{"compound": "PtAu", "space_group": "P-6m2", "method": "DFT (PBE)", "unit-cell volume [Å³]": 33.40, "number of formula units Z": 1}
{"compound": "Bi2SiTe5", "space_group": "No. 166", "method": "r²SCAN+rVV10", "cell volume (hexagonal axes) [Å³]": 755.8, "number of formula units Z": 3, "volume per atom [Å³]": 31.49}
{"compound": "C2Hf24N30", "space_group": "No. 1", "method": "r²SCANh", "volume of the unit cell (56 atoms) [Å³]": 605.4, "volume per atom [Å³]": 10.81}
{"compound": "CaLa4N4", "space_group": "I4/m", "method": "r²SCAN+rVV10", "unit cell volume [Å³]": 361.4, "number of atoms in the cell": 18}
{"compound": "CsN2ORe", "space_group": "No. 57", "method": "r2SCAN meta-GGA", "unit cell volume [Å³]": 417.2, "number of atoms in the cell": 20, "volume per atom [Å³]": 20.86}
{"compound": "SnSi6CGe6", "space_group": "Cm", "method": "GFN1-xTB (tight binding)", "unit cell volume [Å³]": 597.5, "number of atoms in the cell": 28}
{"compound": "NaSr5Zn6O12", "space_group": "Pmn21", "method": "r2SCAN meta-GGA", "unit-cell volume (Z = 2) [Å³]": 650.9}
{"compound": "Ac-Mg-Ag compound AcMg2Ag4", "space_group": "No. 139", "method": "r2SCAN meta-GGA", "unit-cell volume [Å³]": 303.5, "number of formula units Z": 2, "volume per atom [Å³]": 21.68}
{"compound": "C4Hf3OSc2", "space_group": "No. 160", "method": "DFT (PBEsol)", "conventional cell volume (hexagonal axes) [Å³]": 365.3, "number of atoms in the cell": 30}
{"compound": "molybdenum tungsten iron silicide MoWFe6Si4", "space_group": "No. 139", "method": "SevenNet-l3i5 (machine-learned potential)", "unit cell volume [Å³]": 282.6, "number of formula units Z": 2, "volume per atom [Å³]": 11.77}
{"compound": "cubic CsI3Pb", "method": "PET-MAD-S 1.6+D3(BJ) (machine-learned potential)", "unit cell volume [Å³]": 250.0, "number of formula units Z": 1, "volume per atom [Å³]": 50.00}
{"compound": "zinc-blende CdS", "space_group": "No. 216", "method": "AFQMC", "volume of the unit cell [Å³]": 199.1, "number of atoms in the cell": 8}
{"compound": "Nb-Mo-Cu compound Nb3Mo2Cu", "space_group": "No. 123", "method": "HISS", "cell volume [Å³]": 96.13, "number of atoms in the cell": 6}
{"compound": "WSiP3", "space_group": "P-3m1", "method": "rev-vdW-DF2", "conventional cell volume [Å³]": 179.4, "number of atoms in the cell": 10}
{"compound": "Cu2ZnSnSe4", "space_group": "I-42m", "method": "DFT (PBE)", "unit cell volume (16 atoms) [Å³]": 389.5, "volume per atom [Å³]": 24.34}
{"compound": "vacancy-ordered double perovskite Rb2TiCl6", "space_group": "Fm-3m", "method": "PET-MAD-S 1.6 (machine-learned potential)", "cell volume V (36 atoms) [Å³]": 1004}
{"compound": "hafnium zirconium carbide HfZr2C2", "space_group": "No. 156", "method": "MACE-MPA-0 (machine-learned potential)", "volume of the unit cell [Å³]": 156.3, "number of formula units Z": 2}
{"compound": "ordered Mg0.25Cd0.75Se0.5S0.5", "space_group": "No. 35", "method": "r²SCAN+D3(BJ)-ATM", "volume of the conventional unit cell [Å³]": 416.8, "number of atoms in the cell": 16}
{"compound": "In4As3P", "space_group": "P-43m", "method": "DFT (PBEsol)", "unit cell volume [Å³]": 220.2, "number of formula units Z": 1}
{"compound": "iridium beryllium boride IrBe2B2", "space_group": "No. 129", "method": "r2SCAN meta-GGA", "conventional cell volume [Å³]": 88.60, "number of formula units Z": 2, "volume per atom [Å³]": 8.860}
{"compound": "SSeW", "space_group": "No. 164", "method": "PBE+D3(BJ)", "unit cell volume [Å³]": 222.8, "number of formula units Z": 4}
{"compound": "Ti-W-Ag-Cu compound TiWAgCu2", "space_group": "No. 107", "method": "r2SCAN meta-GGA", "cell volume (10 atoms) [Å³]": 144.8}
{"compound": "niobium platinum silicide NbPtSi", "space_group": "No. 62", "method": "r2SCAN meta-GGA", "unit cell volume [Å³]": 182.3, "number of formula units Z": 4}
{"compound": "zirconium molybdenum nitride ZrMo3N6", "space_group": "No. 193", "method": "DFT (PBEsol)", "unit cell volume [Å³]": 409.6, "number of formula units Z": 4}
{"compound": "Ba-Ag-Ga-Sn compound BaAg2GaSn", "space_group": "No. 129", "method": "r2SCAN meta-GGA", "cell volume V [Å³]": 251.6, "number of formula units Z": 2}
{"compound": "GeInSbTe3", "space_group": "No. 156", "method": "SevenNet-0 (machine-learned potential)", "unit cell volume [Å³]": 189.6, "number of formula units Z": 1, "volume per atom [Å³]": 31.59}
{"compound": "Al3AsIn3P3Sb2", "space_group": "No. 1", "method": "DFT (PBE)", "conventional cell volume [Å³]": 640.4, "number of formula units Z": 2}
{"compound": "yttrium silicide Y5Si2", "space_group": "No. 1", "method": "r2SCAN meta-GGA", "cell volume V [Å³]": 1707, "number of formula units Z": 9}
{"compound": "In-Al-Bi compound InAlBi2", "space_group": "No. 10", "method": "r²SCAN+rVV10", "volume of the unit cell [Å³]": 268.3, "number of formula units Z": 2}
{"compound": "V-Cu compound V5Cu", "space_group": "No. 65", "method": "DFT (PBEsol)", "conventional cell volume [Å³]": 152.1, "number of atoms in the cell": 12}
{"compound": "lithium manganese tin sulfide Li2MnSnS4", "space_group": "No. 7", "method": "DFT (PBE)", "cell volume V [Å³]": 358.1, "number of atoms in the cell": 16}
{"compound": "Sc-Mg-Cu compound ScMg3Cu4", "space_group": "No. 123", "method": "r2SCAN meta-GGA", "unit cell volume [Å³]": 125.7, "number of atoms in the cell": 8}